Q: What does r2SCAN with HSE06 band edges give for V(P) in orthorhombic Ca₃AlP₃ (Pnma) (site 4c at 0.24 0.25 0.63) (remark: further charges may be stable)?
A: The transition level above valence band (+3/+2) is 0.27 eV, the transition level below conduction band (+3/+2) is 1.29 eV, the transition level above valence band (+2/+1) is 0.54 eV, the transition level below conduction band (+2/+1) is 1.02 eV, the transition level above valence band (+1/0) is 1.54 eV and the transition level below conduction band (+1/0) is 0.02 eV.